Calculated properties

orthorhombic Gd$_2$NF$_3$ (Ibam) by HSE06 hybrid DFT -> computed smallest direct band-gap energy E$_g$,dir 4.13 eV
cubic Zn$_3$BeSe$_4$ (P$\bar{4}$3m) by HSE06 hybrid DFT -> computed smallest direct band-gap energy E$_g$,dir 2.99 eV, computed SOC-corrected band gap 2.85 eV, computed min. direct gap (incl. SOC) 2.85 eV
Ag4CoF7 (P-1) by HSE06 hybrid DFT -> computed smallest direct band-gap energy E$_g$,dir 1.69 eV
monoclinic ZnTeO$_4$ (P2$_1$/c) by HSE06 hybrid DFT -> computed smallest direct band-gap energy E$_g$,dir 2.51 eV, computed SOC-corrected band gap 2.51 eV
C13H12AgN3O3 (P-1) by HSE06 hybrid DFT -> computed smallest direct band-gap energy E$_g$,dir 3.25 eV, computed SOC-corrected band gap 3.18 eV
orthorhombic Cs$_2$MnZrS$_4$ (Fddd) by HSE06 hybrid DFT -> computed smallest direct band-gap energy E$_g$,dir 3.25 eV
tetragonal Ba$_3$Cu$_3$Sc$_4$O$_{12}$ (I4/mcm) by r2SCAN+U -> computed smallest direct band-gap energy E$_g$,dir 2.32 eV
monoclinic BaLaInSe$_4$ (P2$_1$/m) by r2SCAN+rVV10 -> computed smallest direct band-gap energy E$_g$,dir 1.80 eV
orthorhombic Fe$_2$GaO$_2$(BO$_3$) (Pbam) by r2SCAN+U -> computed smallest direct band-gap energy E$_g$,dir 2.42 eV
Al8Sb3As5 (P-42m) by HSE06 hybrid DFT -> computed smallest direct band-gap energy E$_g$,dir 1.36 eV
monoclinic AgAsOF$_4$ (P2$_1$/c) by HSE06 hybrid DFT -> computed smallest direct band-gap energy E$_g$,dir 3.66 eV, computed SOC-corrected band gap 3.60 eV
K2PdPtO4 (Amm2) by HSE06 hybrid DFT -> computed smallest direct band-gap energy E$_g$,dir 1.64 eV
Ca3Zr3WN8 (R-3m) by r2SCAN meta-GGA -> computed smallest direct band-gap energy E$_g$,dir 0.75 eV, computed SOC-corrected band gap 0.72 eV
Tl2HgNpBr8 (P2/m) by HSE06 hybrid DFT -> computed smallest direct band-gap energy E$_g$,dir 2.41 eV
rhombohedral KHoO$_2$ (R$\bar{3}$m) by r2SCANh (remark: 4f levels left out) -> computed smallest direct band-gap energy E$_g$,dir 5.60 eV, computed SOC-corrected band gap 5.32 eV
monoclinic Zn$_3$Mn$_3$(AsO$_4$)$_4$ (P2$_1$/c) by r2SCAN+U -> computed smallest direct band-gap energy E$_g$,dir 2.11 eV, computed SOC-corrected band gap 2.11 eV
triclinic C$_{13}$H$_{15}$Cl$_2$NO$_2$ (P$\bar{1}$) by HSE06 hybrid DFT -> computed smallest direct band-gap energy E$_g$,dir 2.61 eV, computed SOC-corrected band gap 2.61 eV
monoclinic Tl$_2$AgInSb$_2$Te$_2$Se$_4$ (C2/m) by r2SCAN meta-GGA -> computed smallest direct band-gap energy E$_g$,dir 0.60 eV
orthorhombic FeHfO$_3$ (Pnma) by r2SCAN+U -> computed smallest direct band-gap energy E$_g$,dir 2.51 eV
trigonal Ca$_3$Cu$_2$Zn$_2$As$_4$ (P$\bar{3}$m1) by HSE06 hybrid DFT -> computed smallest direct band-gap energy E$_g$,dir 0.67 eV, computed SOC-corrected band gap 0.61 eV, computed min. direct gap (incl. SOC) 0.61 eV
tetragonal Cs$_2$Cu$_2$TiSe$_4$ (P4$_2$/mcm) by r2SCAN+rVV10 -> computed smallest direct band-gap energy E$_g$,dir 1.82 eV
monoclinic CuFeV$_4$O$_{12}$ (C2) by r2SCAN+U -> computed smallest direct band-gap energy E$_g$,dir 0.45 eV
triclinic Zn$_2$FeTeO$_6$ (P1) by r2SCAN+U -> computed smallest direct band-gap energy E$_g$,dir 0.80 eV, computed SOC-corrected band gap 0.80 eV
C16H14N2OS2 (C2) by HSE06 hybrid DFT -> computed smallest direct band-gap energy E$_g$,dir 2.75 eV, computed SOC-corrected band gap 2.72 eV